Computed values

Q: What does HSE06+D3 give for ordered Cd0.25Zn0.75Te (P-43m)?
A: The conventional cell volume (8 atoms) is 231.8 Å³.